Crystal, Space group, Method, Electron Fröhlich coupling constant, e⁻ polaron binding energy [meV], Polaron effective mass m*p (electron) [m₀], ⟨ħω_LO⟩ [meV]
WNa3O4Cl, P4/nmm, DFT-r2SCAN, 3.46, 149, 1.5, 41